MS-B86bl gives Cl2 Cu2 I2 Zn1 [No. 35] a volume of the unit cell (Z = 2) of 387.4 Å³.

PBEsol gives Ga2 Mg1 S1 Se3 [No. 1] a volume of the unit cell (7 atoms) of 170.3 Å³.

PBE gives C1 Ge1 Si2 [No. 156] a volume of the unit cell of 127.8 Å³ and a number of atoms in the cell of 8.

PBEsol predicts that ordered Sc₀.₂₅Ga₀.₅Al₀.₂₅N [No. 65] has a volume of the unit cell of 153.4 Å³ and a number of atoms in the cell of 16.

r2SCAN gives Ba2 Ga2 O7 Si1 [No. 4] a volume of the unit cell of 371.5 Å³ and a number of formula units Z of 2.

SevenNet-0 (machine-learned potential) predicts that NbNi [P-6m2] has a volume of the unit cell of 29.42 Å³ and a number of atoms in the cell of 2.

r2SCAN predicts that Fe4 Ni15 Ru1 [No. 123] has a volume of the unit cell of 220.2 Å³ and a number of formula units Z of 1.

r2SCAN gives Au1 I1 [No. 186] a volume of the unit cell of 137.7 Å³ and a number of atoms in the cell of 4.

r2SCAN predicts that Fe5Al [C2/m] has a volume of the unit cell (Z = 2) of 144.2 Å³.

PBEsol predicts that CuInAl2Ga2O8 [Imm2] has a volume of the unit cell (Z = 2) of 290.8 Å³.

r2SCAN gives B8 Nb7 Ru6 [No. 6] a volume of the unit cell (21 atoms) of 248.2 Å³.

r2SCAN+rVV10 predicts that filled skutterudite BaIr₄As₁₂ has a volume of the unit cell of 639.2 Å³, a number of formula units Z of 2 and a volume per atom of 18.80 Å³.